{"formula": "Ba₂Cu₂Cd₂S₅", "sg": "C2/m", "xc": "DFT-r2SCAN", "isochoric heat capacity (50 K) [J/(mol K)]": 107, "isochoric heat capacity (100 K) [J/(mol K)]": 184, "isochoric heat capacity (200 K) [J/(mol K)]": 242, "isochoric heat capacity (298 K) [J/(mol K)]": 258, "isochoric heat capacity (600 K) [J/(mol K)]": 271, "isochoric heat capacity (1000 K) [J/(mol K)]": 273}
{"formula": "Rb2MnP2S6", "sg": "P21/c", "xc": "r²SCAN+rVV10", "isochoric heat capacity (50 K) [J/(mol K)]": 90, "isochoric heat capacity (100 K) [J/(mol K)]": 156, "isochoric heat capacity (200 K) [J/(mol K)]": 214, "isochoric heat capacity (298 K) [J/(mol K)]": 240, "isochoric heat capacity (600 K) [J/(mol K)]": 264, "isochoric heat capacity (1000 K) [J/(mol K)]": 271}
{"formula": "Sr3Co2O5Cl2", "sg": "Imm2", "xc": "r²SCAN+U", "isochoric heat capacity (50 K) [J/(mol K)]": 58, "isochoric heat capacity (100 K) [J/(mol K)]": 142, "isochoric heat capacity (200 K) [J/(mol K)]": 227, "isochoric heat capacity (298 K) [J/(mol K)]": 259, "isochoric heat capacity (600 K) [J/(mol K)]": 288, "isochoric heat capacity (1000 K) [J/(mol K)]": 295}
{"formula": "LiH", "sg": "Fm-3m", "xc": "DFT-r2SCAN", "isochoric heat capacity (50 K) [J/(mol K)]": 0.6, "isochoric heat capacity (100 K) [J/(mol K)]": 5.8, "isochoric heat capacity (200 K) [J/(mol K)]": 17.8, "isochoric heat capacity (298 K) [J/(mol K)]": 26.6, "isochoric heat capacity (600 K) [J/(mol K)]": 40.8, "isochoric heat capacity (1000 K) [J/(mol K)]": 46.2, "measured": "heat capacity 27.87 J/(mol K) (298 K)"}